## trigonal Ta2C(01-11)/tetragonal AlInAs2(100) [zincblende (110)]
r2SCAN+rVV10 with HSE06 band edges results
remark: this method failed a lab check: a barrier's change between two metals on one substrate
Schottky barrier Φn: 0.34 eV
Schottky barrier Φp: 1.06 eV

## La2Cu4AuGe3 (space group P-4m2)
r2SCAN results
density of states at the Fermi level: 0.37 per eV per atom

## NbNiSn (space group No. 216), external pressure of 3 GPa
PBEsol results
frequency of the lowest Γ-point optical mode (negative values denote imaginary frequencies): 202.0 cm⁻¹

## SrS2 (space group No. 140), Br at the S position, under the most favorable growth conditions for the defect
r2SCAN with HSE06 band edges results
midgap formation energy: 1.46 eV

## Ni7As (space group No. 225)
r2SCAN results
bare plasma frequency ωpl: 4.30 eV
Fermi velocity vF (rms): 2.87 ×10⁵ m/s
interconnect figure of merit ρλ: 9.12 ×10⁻¹⁶ Ω m²
current spin polarisation P: 29 %

## CaPd5In2 (space group Immm)
r2SCAN results
interband ε2 at 3 eV: 8.9
interband ε2 at 5 eV: 4.6

## delta-Ni2Si, neutral Si monovacancy, at the Si-rich extreme
r2SCAN results
E_f: 2.0 eV

## Cs3FeS3 (space group No. 64)
r2SCAN+rVV10 results
remark: has imaginary modes
most negative phonon frequency: -10 cm⁻¹
phonon cut-off frequency ν_max: 370 cm⁻¹
frequency of the highest longitudinal optical (LO) mode at the Γ point: 370 cm⁻¹